| compound | symmetry | method | result |
|---|---|---|---|
| rubidium tetrachlorogallate (RbGaCl$_4$) | Pnma | r2SCAN+rVV10 | energy above the ground-state hull 0.0 meV atom⁻¹; cohesive energy 3.32 eV/atom; mass per unit volume 2.79 g/cm3 |
| Tl$_3$Y(BO$_3$)$_2$ | P$\bar{3}$m1 | r2SCAN | energy above the ground-state hull 43 meV atom⁻¹; cohesive energy 5.53 eV/atom; mass per unit volume 7.14 g/cm3; formation energy with SOC -2.171 eV/atom |
| Cr4OF11 | P1 | r2SCAN+U | energy above the ground-state hull 61 meV atom⁻¹; mass per unit volume 3.92 g/cm3 |
| C6H4Ag2N8 | Pna21 | r2SCAN+rVV10 | energy above the ground-state hull 359 meV atom⁻¹; cohesive energy 4.78 eV/atom; mass per unit volume 3.06 g/cm3 |
| BaCaBiSbO6 | P222 | r2SCAN | energy above the ground-state hull 66 meV atom⁻¹; cohesive energy 4.80 eV/atom; mass per unit volume 6.75 g/cm3; formation energy with SOC -2.150 eV/atom |
| CsRbAuP | P2$_1$/m | r2SCAN+rVV10 | energy above the ground-state hull 3 meV atom⁻¹; cohesive energy 2.81 eV/atom; mass per unit volume 5.78 g/cm3; formation energy with SOC -0.568 eV/atom |
| K$_2$AcPuTe$_4$ | P2/m | r2SCAN+rVV10 | energy above the ground-state hull 8 meV atom⁻¹; cohesive energy 4.03 eV/atom; mass per unit volume 5.68 g/cm3; formation energy with SOC -1.582 eV/atom |
| C$_{12}$H$_{30}$N$_2$O$_{14}$ | P$\bar{1}$ | r2SCAN+rVV10 | energy above the ground-state hull 354 meV atom⁻¹; cohesive energy 4.10 eV/atom; mass per unit volume 1.51 g/cm3 |
| Rb$_3$HgNi$_2$F$_9$ | P$\bar{3}$m1 | r2SCAN+U | energy above the ground-state hull 2 meV atom⁻¹; mass per unit volume 5.49 g/cm3; formation energy with SOC -2.491 eV/atom |
| Rb$_3$Ce$_2$BiSe$_6$ | C2/m | r2SCAN+rVV10 | energy above the ground-state hull 0.0 meV atom⁻¹; cohesive energy 4.15 eV/atom; mass per unit volume 5.19 g/cm3; formation energy with SOC -1.622 eV/atom |
| KMgNiAtO$_6$ | P312 | r2SCAN+U | energy above the ground-state hull 84 meV atom⁻¹; mass per unit volume 4.46 g/cm3; formation energy with SOC -1.246 eV/atom |
| C$_{10}$H$_{12}$F$_8$ | P2$_1$/c | r2SCAN+rVV10 | energy above the ground-state hull 176 meV atom⁻¹; cohesive energy 4.50 eV/atom; mass per unit volume 1.86 g/cm3 |